Simulation summary

DFT-r2SCAN predicts that Gd2Pd2Cd in P4/mbm has a states at the Fermi level per eV per atom of its element (Gd 5d) of 1.00, a states at the Fermi level per eV per atom of its element (Gd 4f) of 0.046, a states at the Fermi level per eV per atom of its element (Pd 4d) of 0.11 and a states at the Fermi level per eV per atom of its element (Cd 4d) of 0.009.

DFT-r2SCAN predicts that Rh4Mn3Zr in Im-3m has a states at the Fermi level per eV per atom of its element (Zr 4d) of 0.25, a states at the Fermi level per eV per atom of its element (Mn 3d) of 0.34 and a states at the Fermi level per eV per atom of its element (Rh 4d) of 0.38.

DFT-r2SCAN gives Sn2Pd7Zr in I4/mmm a states at the Fermi level per eV per atom of its element (Zr 4d) of 0.43, a states at the Fermi level per eV per atom of its element (Pd 4d) of 0.14, a states at the Fermi level per eV per atom of its element (Sn 5s) of 0.057 and a states at the Fermi level per eV per atom of its element (Sn 5p) of 0.43.

DFT-r2SCAN gives YGe2 in Cmmm a states at the Fermi level per eV per atom of its element (Y 4d) of 0.43, a states at the Fermi level per eV per atom of its element (Ge 4s) of 0.025 and a states at the Fermi level per eV per atom of its element (Ge 4p) of 0.33.

DFT-r2SCAN predicts that Zn4Ni15Cr in P4/mmm has a states at the Fermi level per eV per atom of its element (Cr 3d) of 0.95, a states at the Fermi level per eV per atom of its element (Ni 3d) of 0.70 and a states at the Fermi level per eV per atom of its element (Zn 3d) of 0.018.

r2SCAN+rVV10 gives La6As5F in C2/m a states at the Fermi level per eV per atom of its element (La 5d) of 0.49, a states at the Fermi level per eV per atom of its element (La 4f) of 0.067, a states at the Fermi level per eV per atom of its element (As 4s) of 0.001, a states at the Fermi level per eV per atom of its element (As 4p) of 0.064 and a states at the Fermi level per eV per atom of its element (F 2p) of 0.024.

DFT-r2SCAN gives Ti2Co3Si in P63/mmc a states at the Fermi level per eV per atom of its element (Ti 3d) of 0.94, a states at the Fermi level per eV per atom of its element (Co 3d) of 0.87 and a states at the Fermi level per eV per atom of its element (Si 3p) of 0.34.

DFT-r2SCAN predicts that SnCuPd2 in Fm-3m has a states at the Fermi level per eV per atom of its element (Pd 4d) of 0.25, a states at the Fermi level per eV per atom of its element (Cu 3d) of 0.12, a states at the Fermi level per eV per atom of its element (Sn 5s) of 0.075 and a states at the Fermi level per eV per atom of its element (Sn 5p) of 0.49.

DFT-r2SCAN predicts that La3Sc2Ga4 in C2/m has a states at the Fermi level per eV per atom of its element (La 5d) of 0.80, a states at the Fermi level per eV per atom of its element (La 4f) of 0.060, a states at the Fermi level per eV per atom of its element (Sc 3d) of 0.79, a states at the Fermi level per eV per atom of its element (Ga 4s) of 0.020 and a states at the Fermi level per eV per atom of its element (Ga 4p) of 0.39.

r2SCAN+rVV10 gives NiIn2SnTe in P4/mmm a states at the Fermi level per eV per atom of its element (Te 5p) of 0.24.

DFT-r2SCAN gives Mo2WTa2Si3 in Ibam a states at the Fermi level per eV per atom of its element (Ta 5d) of 0.54, a states at the Fermi level per eV per atom of its element (W 5d) of 0.48, a states at the Fermi level per eV per atom of its element (Mo 4d) of 0.67 and a states at the Fermi level per eV per atom of its element (Si 3p) of 0.088.

DFT-r2SCAN gives YRhPt2 in P4/mmm a states at the Fermi level per eV per atom of its element (Y 4d) of 0.35, a states at the Fermi level per eV per atom of its element (Rh 4d) of 1.36 and a states at the Fermi level per eV per atom of its element (Pt 5d) of 0.78.

DFT-r2SCAN gives TlPt4Sr in F-43m a states at the Fermi level per eV per atom of its element (Sr 4d) of 0.082, a states at the Fermi level per eV per atom of its element (Pt 5d) of 0.33, a states at the Fermi level per eV per atom of its element (Tl 6s) of 0.016 and a states at the Fermi level per eV per atom of its element (Tl 6p) of 0.11.

DFT-r2SCAN gives TiNbMoIr in F-43m a states at the Fermi level per eV per atom of its element (Ti 3d) of 0.25, a states at the Fermi level per eV per atom of its element (Nb 4d) of 0.27, a states at the Fermi level per eV per atom of its element (Mo 4d) of 0.28 and a states at the Fermi level per eV per atom of its element (Ir 5d) of 0.11.

DFT-r2SCAN gives Ti5Sb3N in P63/mcm a states at the Fermi level per eV per atom of its element (Ti 3d) of 1.09, a states at the Fermi level per eV per atom of its element (Sb 5s) of 0.011, a states at the Fermi level per eV per atom of its element (Sb 5p) of 0.076 and a states at the Fermi level per eV per atom of its element (N 2p) of 0.095.

DFT-r2SCAN predicts that SnAuSr2 in P4/mmm has a states at the Fermi level per eV per atom of its element (Sr 4d) of 0.42, a states at the Fermi level per eV per atom of its element (Au 5d) of 0.023, a states at the Fermi level per eV per atom of its element (Sn 5s) of 0.035 and a states at the Fermi level per eV per atom of its element (Sn 5p) of 0.44.